According to DFT-r2SCAN, Sc2ZrRh4Zn (space group R-3m) (remark: metallic, and in good metals electrons carry most of the heat) has a bulk over shear modulus of 2.69, a longitudinal sound speed of 5.38 km/s, a transverse sound speed of 2.68 km/s, a mean sound speed of 3.01 km/s, a Debye temperature of 356 K and a minimum lattice thermal conductivity of 0.94 W/(m K).
According to DFT-r2SCAN, MnCu3 (space group Pmmn) (remark: metallic, and in good metals electrons carry most of the heat) has a bulk over shear modulus of 2.65, a longitudinal sound speed of 5.00 km/s, a transverse sound speed of 2.50 km/s, a mean sound speed of 2.81 km/s, a Debye temperature of 363 K and a minimum lattice thermal conductivity of 1.0 W/(m K).